## orthorhombic IrLiPt2 (Cmmm)
r2SCAN results
Fermi-level density of states g(E_F) in the presence of SOC: 0.51 per eV per atom
SOC-corrected cohesive energy: 4.96 eV per atom

## rhombohedral LaNiPdZn (R3m)
r2SCAN results
perceptual lightness L*: 82
CIELAB a*: -2
CIE 1976 b* coordinate: 5
CIELAB chroma C*: 5

## tetragonal Ag2AuS2 (I4/mmm)
PBEsol+SOC results
average DOS within approximately ±0.4 eV of the Fermi level: 0.207 states/eV per atom

## monoclinic SbSe2 (C2/m), two-dimensional crystal, 4-layer stack
r2SCAN+D3(BJ) results
theoretical energy band gap: 1.0 eV

## Rb4V6O12(TeO6)(TeO3)2 (R-3c)
r2SCAN results
E_hull: 0.0 meV per atom
cohesion energy: 5.01 eV per atom
mass per unit volume: 3.86 g/cm3
SOC-corrected formation energy: -2.142 eV per atom

## monoclinic Ag2O8P2V (P2_1/c), (010) face, terminated by O over Ag, from the bulk band edges
HSE06 results
surface ionization potential (IP): 7.2 eV

## rhombohedral FeLa2LiO6 (R-3)
r2SCAN+U results
size of the O NMR quadrupolar coupling C_Q: 5.01 MHz
highest O NQR frequency: 1.50 MHz

## monoclinic KYbP2O7·2H2O (P2_1/c)
r2SCAN results
main component V_zz of the EFG tensor at K: -2.92 ×10²¹ V/m²
electric field gradient asymmetry η at the potassium nucleus: 0.23
size of the K NMR quadrupolar coupling C_Q: 4.26 MHz
highest K NQR frequency: 2.15 MHz

## Ti3Ir2Ge3 (P-62m), (10-10) surface, 6.1 Å film
optB88-vdW results
remark: doubtful: it includes the strain energy of another functional's geometry
surface energy σ: 2.0 J m⁻²

## monoclinic I4KRb2Tl (P2/m)
r2SCAN + spin-orbit coupling results
band gap E_g including spin-orbit coupling (r2SCAN): 3.49 eV

## monoclinic As3PRu2 (Pm)
r2SCAN results
frequency of the strongest IR mode: 262 cm-1
integrated molar absorption coefficient of the strongest IR band: 911 km/mol
sum of IR intensities: 4083 km/mol
maximum polar-mode LO frequency ω_LO: 427 cm-1

## YCoSn (Pnma)
r2SCAN results
formation energy from the elements: -0.4 eV per atom

## triclinic C20H14F4I2N2O4 (P-1)
r2SCAN+rVV10 results
size of the I NMR quadrupolar coupling C_Q: 2213 MHz
highest I NQR frequency: 663 MHz

## hexagonal Ag2Sc3Zn3 (P-62m)
PET-OMAD-S (machine-learned potential) results
V/N: 18 Å³ per atom

## hexagonal AlCrN2Ti4 (P-6m2)
PBEsol results
transverse wave speed c_T in a polycrystalline solid: 4.309 km/s
Debye temperature from elastic constants: 614.1 K

## triclinic Be8Na6O11 (P-1), (100) face, terminated by 2 Be over Be, from the bulk band edges
r2SCAN results
surface ionization potential (IP): 5.2 eV